Computed values

Task: estimate the HSE06 result for AlCuS4Zn2 (space group #121).
Answer: volume of the unit cell 309.1 Å³ and number of formula units Z 2

Task: estimate the LDA result for Au2PdSbSn2 (space group #115).
Answer: volume of the unit cell 133.4 Å³, number of formula units Z 1 and volume per atom 22.24 Å³